First-principles data

formula	symmetry	system	functional	E_ad of Cl using RPBE [eV]
InSbO₂	P6₃/mmc, hexagonal	(101̄0) surface	RPBE	-0.78